Simulation summary

revTPSS gives InSb [P63/mmc] a unit cell volume of 110.9 Å³ and a number of formula units Z of 2.
GFN1-xTB (tight binding) predicts that beta-Ga2O3 [C2/m] has a unit cell volume of 223.6 Å³, a number of atoms in the cell of 20 and a volume per atom of 11.18 Å³.
DFT (PBEsol) predicts that α-cristobalite-like CO2 has a unit cell volume (12 atoms) of 90.82 Å³.
DFT (PBEsol) predicts that CsGaAsH [P3m1] has a unit cell volume of 95.27 Å³ and a number of atoms in the cell of 4.
WC gives zinc-blende GaN [F-43m] a unit cell volume (Z = 4) of 92.19 Å³.
r2SCAN meta-GGA gives LuTaO4 [I41/amd] a unit cell volume of 337.4 Å³, a number of atoms in the cell of 24 and a volume per atom of 14.06 Å³.
MACE-MPA-0 (machine-learned potential) gives Hg2OS [Cm] a unit cell volume (Z = 4) of 354.9 Å³ and a volume per atom of 22.18 Å³.
r2SCAN meta-GGA gives Ti3VRu8Ni4 [I4/mmm] a unit cell volume of 415.5 Å³ and a number of formula units Z of 2.
optPBE-vdW predicts that Nb2NiSi2 [Immm] has a unit cell volume of 144.9 Å³ and a number of formula units Z of 2.
r²SCAN+U predicts that Na4Al3Cr(P2O7)4 [P1] has a unit cell volume (Z = 1) of 485.3 Å³.
DFT (PBEsol) predicts that Ta2Mo5 [I4/mmm] has a unit cell volume (Z = 2) of 222.7 Å³ and a volume per atom of 15.91 Å³.
r2SCAN meta-GGA predicts that RbNaAl2Si2 [P4/nmm] has a unit cell volume of 287.5 Å³ and a number of formula units Z of 2.
BEEF-vdW predicts that HfSe3 [P21/m] has a unit cell volume of 204.2 Å³ and a number of formula units Z of 2.
DFT (PBE) predicts that ZrTaC [P3m1] has a unit cell volume (Z = 1) of 46.14 Å³ and a volume per atom of 15.38 Å³.
HSE03 gives MgSc2Cd [Fm-3m] a unit cell volume of 360.5 Å³ and a number of atoms in the cell of 16.
r²SCAN+U predicts that Mn2Ti3Nb(PO4)6 [R3] has a unit cell volume (hexagonal axes, 108 atoms) of 1379 Å³.
r²SCAN+rVV10 predicts that BiI2Cl [C2/m] has a unit cell volume (Z = 4) of 643.5 Å³.
PBEsol+U predicts that Ba3MoO6 [R-3] has a unit cell volume (hexagonal axes, Z = 6) of 1081 Å³ and a volume per atom of 18.01 Å³.
MS2 predicts that Ta2WB6 [R-3m] has a unit cell volume (hexagonal axes, 27 atoms) of 242.1 Å³.
HSE06 hybrid DFT gives Cu3Ga3SiSe8 [P-4] a unit cell volume of 340.8 Å³, a number of atoms in the cell of 15 and a volume per atom of 22.72 Å³.
r²SCAN+rVV10 gives Na3SrBi4OSe7 [P1] a unit cell volume of 423.5 Å³ and a number of formula units Z of 1.
r²SCAN-L predicts that ScNiRhSi2 [I-4m2] has a unit cell volume of 146.3 Å³ and a number of formula units Z of 2.
r2SCAN meta-GGA predicts that HfZrGe2Sb2 [Imma] has a unit cell volume of 502.7 Å³ and a number of formula units Z of 4.
HSE06+D3 predicts that CaGeBr4 [R-3m] has a unit cell volume (hexagonal axes) of 1073 Å³ and a number of atoms in the cell of 36.